## tetragonal YAgTe2 [P-421m], Zr atom occupying an Y lattice site
r2SCAN+rVV10 with HSE06 band edges results
ZPL energy for hole capture by the 0 charge state: 0.77 eV
Franck–Condon relaxation energy on hole trapping by the 0 charge state: 0.17 eV
average vibrational quantum for hole capture by a center of charge 0: 17 meV
lower bound on the electron–phonon coupling strength (Huang–Rhys S) for hole capture at defect charge 0: 9.7
classical barrier ΔEb for non-radiative hole capture in the 0 charge state: 0.54 eV
emission peak energy for radiative hole capture in charge state 0: 0.60 eV

## tau-manganese aluminum, at 600 K
r²SCAN results
frequency below which phonons contribute 50% of κL: 148 cm-1
frequency below which phonons contribute 90% of κL: 268 cm-1

## monoclinic palladium selenite [C2/m], vacancy on the O sublattice, site 8j at 0.22 0.31 0.71, in equilibrium with the phases into which the crystal would decompose
r2SCAN+rVV10 with HSE06 band edges results
remark: further charges may be stable
defect formation energy of the +1 charge state for EF at the valence band edge: 1.23 eV
defect formation energy of the 0 charge state for EF at the valence band edge: 0.74 eV

## monoclinic InSb3Te6 [P21/m]
r2SCAN+rVV10 results
computed Eg^dir (with SOC): 0.37 eV